First-principles data

compound; space group; method; remark; result
InTlS2-II; -; PET-OMAD-S (machine-learned potential); -; "unit-cell volume (hexagonal axes) 281.0 Å³; number of formula units Z 3"
LaLiS2; R-3m; SevenNet-l3i5 (machine-learned potential); -; "unit-cell volume (hexagonal axes) 279.1 Å³; number of atoms in the cell 12"
Cd3PbSe4; R3m; DFT-LDA; -; "unit-cell volume (hexagonal axes, 24 atoms) 710.5 Å³; volume per atom 29.61 Å³"
Bi2Ag2CsRb3; Pm; DFT (PBEsol); -; "unit-cell volume 314.1 Å³; number of atoms in the cell 8; volume per atom 39.26 Å³"
AgLaSb2; P4/nmm; PET-OMat-S (machine-learned potential); -; "unit-cell volume 214.6 Å³; number of atoms in the cell 8"
TiZrTe4; P2/m; DFT-LDA; -; "unit-cell volume (6 atoms) 161.9 Å³; volume per atom 26.98 Å³"
Zn3Cd2S2Se3; Imm2; PET-OMAD-S+D3(BJ) (machine-learned potential); -; "unit-cell volume 449.4 Å³; number of formula units Z 2"
Ca2Al2Hf2O9; Pbcn; r2SCAN meta-GGA; -; "unit-cell volume 748.2 Å³; number of formula units Z 4; volume per atom 12.47 Å³"
AlGa3N4; P2_1/m; HSEsol; -; "unit-cell volume 186.6 Å³; number of formula units Z 2"
GaNiFeTi; F-43m; PET-OMat-S (machine-learned potential); not the ground state; "unit-cell volume 201.1 Å³; number of atoms in the cell 16; volume per atom 12.57 Å³"
Hf2O; Pnnm; DFT (PBEsol); -; "unit-cell volume 89.69 Å³; number of atoms in the cell 6"
InCuTeS; I2_12_12_1; r2SCANh; -; "unit-cell volume (16 atoms) 407.4 Å³; volume per atom 25.46 Å³"
SnZrPb2O6; P4mm; SevenNet-0 (machine-learned potential); -; "unit-cell volume 147.0 Å³; number of formula units Z 1; volume per atom 14.70 Å³"
SiTiN2; R-3m; PET-MAD-S 1.6 (machine-learned potential); -; "unit-cell volume (hexagonal axes) 102.8 Å³; number of atoms in the cell 12; volume per atom 8.567 Å³"
CrLiH2; P4/mmm; r2SCAN meta-GGA; -; unit-cell volume (Z = 1) 38.28 Å³
GaBa2Se3; C2/m; r2SCAN meta-GGA; -; "unit-cell volume 3447 Å³; number of atoms in the cell 96"
AlAuHf; P-6m2; r2SCAN-L; -; "unit-cell volume (Z = 1) 53.99 Å³; volume per atom 18.00 Å³"
Mg3Ca3N4; Pm; r2SCAN+rVV10; -; "unit-cell volume (10 atoms) 140.4 Å³; volume per atom 14.04 Å³"
Ga2Co2Sr; I4/mmm; DFT (PBEsol); -; "unit-cell volume 173.3 Å³; number of formula units Z 2"
Ca2AgKCl6; Cmcm; r2SCAN+rVV10; -; unit-cell volume (40 atoms) 1061 Å³
Nb2ReS3Se3; Cm; r2SCAN+rVV10; -; unit-cell volume (18 atoms) 362.6 Å³
Pt2TaLi; I4/mmm; r2SCAN meta-GGA; -; "unit-cell volume 118.2 Å³; number of atoms in the cell 8"
HfBrCl; P3m1; r2SCAN+rVV10; -; "unit-cell volume 134.2 Å³; number of formula units Z 2; volume per atom 22.36 Å³"
MgTe; P4/nmm; optB86b-vdW; -; unit-cell volume (Z = 2) 123.2 Å³
Zn(NH3)CN2; Fdd2; r2SCAN+rVV10; -; unit-cell volume (128 atoms) 1344 Å³
MgPbO3; R-3; r2SCAN+rVV10; -; "unit-cell volume (hexagonal axes, Z = 6) 362.1 Å³; volume per atom 12.07 Å³"
SnCa2; Pnma; PET-OMat-S (machine-learned potential); -; "unit-cell volume 380.3 Å³; number of atoms in the cell 12"
KMgCl3; Pm-3m; DFT (PBE); -; unit-cell volume (5 atoms) 126.2 Å³
AlGaPSb; P3m1; r2SCAN meta-GGA; -; "unit-cell volume 97.71 Å³; number of formula units Z 1"
cubic TaN; -; PET-MAD (a learned potential that was trained on r2SCAN), at its own relaxed structure and not DFT's; -; "unit-cell volume 84.88 Å³; number of atoms in the cell 8"
FeV2H6; I4/mmm; r2SCAN meta-GGA; -; "unit-cell volume 115.2 Å³; number of atoms in the cell 18; volume per atom 6.400 Å³"
Si-III; -; HISS; -; unit-cell volume (16 atoms) 288.9 Å³